DFT results

* K4YBi3S8 (R-3m): r2SCAN+rVV10 unit-cell volume (hexagonal axes, Z = 3) 1257 Å³
* PrAs (Fm-3m): rVV10 cell volume V (Z = 4) 230.2 Å³, volume per atom 28.78 Å³
* intermetallic Pd₅Sn₇ (I4mm): GGA-PBEsol cell volume 495.0 Å³, number of formula units Z 2
* copper cobalt selenide Cu₂CoSe₃ (P6₃/mmc): r2SCAN+rVV10 conventional cell volume 213.8 Å³, number of formula units Z 2
* indium bismuth telluride InBiTe (P3m1): GGA-PBEsol conventional cell volume (12 atoms) 368.7 Å³, volume per atom 30.72 Å³
* double perovskite Ba2MnMoO6 (Fm-3m): PET-OMat-S (machine-learned potential) volume of the conventional unit cell 569.5 Å³, number of atoms in the cell 40
* magnesium gold aluminum telluride Mg₂AuAlTe₄ (I-42m): vdW-DF3-opt2 conventional cell volume (Z = 2) 511.2 Å³
* Co2Rh3 (R-3m): r²SCAN conventional cell volume (hexagonal axes, 15 atoms) 192.9 Å³
* tin oxide Sn₄O₅ (I4/m): GGA-PBE unit-cell volume 300.2 Å³, number of formula units Z 2
* CdI2-type Se₂Sn: HSE06+D3 unit-cell volume (3 atoms) 73.92 Å³, volume per atom 24.64 Å³
* strontium palladium hydride SrPdH₂ (P4/mbm): r²SCAN volume of the conventional unit cell (8 atoms) 111.3 Å³
* CuNiSb (P4/nmm): r2SCAN+rVV10 conventional cell volume (Z = 2) 90.80 Å³
* NaRuO3 (P21/m): MACE-MPA-0 (machine-learned potential) conventional cell volume 126.3 Å³, number of formula units Z 2, volume per atom 12.63 Å³
* orthorhombic tridymite (O₂Si) (C222₁): Tersoff (force field) volume of the conventional unit cell (Z = 8) 376.9 Å³
* intermetallic Hf₃RuCu₂ (P4/mmm): r²SCAN unit-cell volume (6 atoms) 100.2 Å³, volume per atom 16.70 Å³
* indium sodium oxide InNa₃O₂ (Pmmm): r²SCAN unit cell volume 102.1 Å³, number of atoms in the cell 6, volume per atom 17.02 Å³
* half-Heusler CoSbZr: OFR2 volume of the unit cell (Z = 4) 220.7 Å³
* intermetallic IrRh₂Al₄ (Cmmm): r²SCAN unit-cell volume 206.1 Å³, number of formula units Z 2
* gadolinium vanadium oxide GdV₂O₄ (Imma): HSE volume of the unit cell (Z = 4) 321.2 Å³, volume per atom 11.47 Å³
* H₂MnO₃ (Cm): r2SCAN+U volume of the conventional unit cell 198.0 Å³, number of atoms in the cell 24
* LaTiAl2O6 (I-42m): MACE-MPA-0+D3(BJ) (machine-learned potential) unit-cell volume 200.6 Å³, number of atoms in the cell 20
* sodium silver iodide Na₂AgI₃ (P-3m1): LDA cell volume V (6 atoms) 174.0 Å³
* NaNbO2 (P63/mmc): PET-MAD-S 1.6 (machine-learned potential) conventional cell volume (Z = 2) 87.58 Å³
* Ba₃O₅Si (I4/mcm): HSE cell volume (36 atoms) 599.8 Å³, volume per atom 16.66 Å³
* intermetallic PtMn (R-3m): GGA-PBEsol (remark: not the ground state) volume of the conventional unit cell (hexagonal axes, Z = 3) 86.62 Å³
* 1T-HfSe₂: rev-vdW-DF2 unit cell volume (Z = 1) 74.58 Å³, volume per atom 24.86 Å³
* AcTh2PS4 (I4/mcm): r2SCAN+rVV10 unit cell volume 771.8 Å³, number of formula units Z 4
* magnesium aluminum hafnium oxide MgAl₂HfO₆ (R32): r²SCAN cell volume (hexagonal axes, Z = 3) 280.7 Å³, volume per atom 9.355 Å³
* trigonal Te: PET-OMat-S+D3(BJ) (machine-learned potential) conventional cell volume 98.21 Å³, number of atoms in the cell 3
* francium thallium tantalum oxide FrTl₂TaO₄ (I-42m): LDA unit cell volume 339.0 Å³, number of formula units Z 2
* hafnium tantalum carbide HfTaC₂ (P4/mmm): TPSS volume of the conventional unit cell (Z = 1) 47.02 Å³
* Mg2ZrCu (P4mm): r²SCAN volume of the unit cell 77.88 Å³, number of atoms in the cell 4